Simulation summary

| Compound | Space group | Case | Method | Remark | Result |
|---|---|---|---|---|---|
| Al4PAs2Sb | R3m | - | SCAN | - | calculated Eg^dir 1.058 eV |
| film of rhombohedral Ga2O3 (01-12) on GeAsSe (001) | - | - | r2SCAN+rVV10 with HSE06 band edges | - | barrier height for holes going from the film to the substrate -1.16 eV; barrier height for electrons going from the substrate to the film 1.20 eV |
| rhombohedral Na4LiPa3S8 | No. 166 | - | r2SCAN | - | orbital-resolved DOS at EF for Pa 6d (eV⁻¹ per Pa atom) 0.60; orbital-resolved DOS at EF for Pa 5f (eV⁻¹ per Pa atom) 1.27; orbital-resolved DOS at EF for S 3p (eV⁻¹ per S atom) 0.053 |
| monoclinic TiF4 (titanium(IV) fluoride) | No. 14 | - | r2SCAN+rVV10 | - | hole effective mass along the b axis 8.4 m0; hole eff. mass (9° from [10−1]) 12 m0; hole eff. mass (24° from [101]) 22 m0 |
| Sn3O4 | Pbcn | - | r2SCAN+rVV10 | - | V/N 16.0 Å^3/atom |
| tetragonal Ta3ReRu | No. 123 | - | r2SCAN | - | magnitude of CQ(Ru) 45.7 MHz; maximum ruthenium nuclear quadrupole resonance (NQR) frequency 13.7 MHz |
| ScHfRhPd | F-43m | - | r2SCAN | - | imaginary part of the interband dielectric function at 0.5 eV 80; imaginary part of the interband dielectric function at 0.75 eV 25; imaginary part of the interband dielectric function at 1 eV 15; imaginary part of the interband dielectric function at 1.25 eV 11; imaginary part of the interband dielectric function at 1.5 eV 9.2; imaginary part of the interband dielectric function at 2 eV 7.1 |
| CoNb4C2S4 | P2/m | - | r2SCAN | - | logarithmic volume derivative of the magnetic moment 1.39; hydrostatic bulk modulus 128 GPa |
| monoclinic ZnSbAs2 | No. 8 | in the unit cell of SnSbAs2 | SG4 | doubtful: a control may not isolate what it is meant to, or may not be quite as described | density of electronic states g(E) within roughly 0.2 eV on either side of the Fermi level 0.476 states/eV per atom; avg. Fermi velocity vF 6.243 10⁵ m/s |
| cubic Ti6PdZn | No. 200 | - | r2SCAN | - | calculated bandgap 0.00 eV |
| orthorhombic Cs2Te5 | No. 63 | - | HSE06 | - | calculated bandgap 0.91 eV |
| rhombohedral Lu2InS | No. 166 | - | r2SCAN | - | V/N 23.0 Å^3/atom |
| orthorhombic Mn2CoSn3 | No. 65 | - | r2SCAN | - | logarithmic volume derivative of the magnetic moment 1.10; hydrostatic bulk modulus 60.2 GPa |
| monoclinic Na3PdCr2Se6 | No. 12 | - | r2SCAN | - | m(Pd) -0.37 μ_B; m(Cr) 2.91 μ_B |
| monoclinic SrMg11Ag(001) surface | No. 12 | outermost layer a half layer of SrMg2, subsurface 2 Mg | r2SCAN | - | outward relaxation of surface Sr atoms relative to the slab center -0.15 Å; outward relaxation of surface Mg atoms relative to the slab center -0.06 Å |
| rhombohedral Sc(H2PO4)3 (scandium dihydrogen phosphate) | No. 161 | - | r2SCAN | - | switching energy barrier ΔE (upper limit) 98.2 meV atom⁻¹; potential-well depth of the polar phase (upper limit) 98.2 meV atom⁻¹; intrinsic coercive field Ec (upper bound) 89.3 MV/cm; excess energy of the non-polar reference phase over the polar crystal 98.2 meV atom⁻¹ |